Simulation summary

Q: What does r2SCAN give for Ba2S6TaZr (space group P21/c, #14)?
A: The states at the Fermi level per eV per atom of its element (Ba 5d) is 0.044, the states at the Fermi level per eV per atom of its element (Zr 4d) is 0.62, the states at the Fermi level per eV per atom of its element (Ta 5d) is 1.03 and the states at the Fermi level per eV per atom of its element (S 3p) is 0.059.

Task: estimate the HSE06 result for AlAsBi2Ga2 (space group P3m1, #156) (keeping the Ga2AlAsSb2 lattice).
Answer: density of states within about 0.2 eV of the Fermi level 0.035 states/eV per atom

Task: estimate the r2SCAN result for AuMgSc (space group P63/mmc, #194).
Answer: states at the Fermi level per eV per atom of its element (Sc 3d) 1.05 and states at the Fermi level per eV per atom of its element (Au 5d) 0.045

Task: estimate the PET-OMat-S (machine-learned potential) result for Zr3AlC (space group Pm-3m) (on the lattice of Ti3AlC).
Answer: lowest optical phonon at the zone centre (negative if imaginary) 224.0 cm⁻¹